Calculated properties

Compound; Symmetry; System; Method; Remark; (+/0) donor level above the valence band [eV]; (+/0) donor level below the conduction band [eV]
wurtzite AlN; P63mc; Ca on Al's site next to a vacancy of Al; hybrid DFT (HSE06); "Ca_Al–v_Al(+1) can rearrange into a lower defect; the host may rearrange around Ca_Al–v_Al(+1); the host may rearrange around Ca_Al–v_Al(0); Ca_Al–v_Al can rearrange into a lower defect"; 1.38; 4.22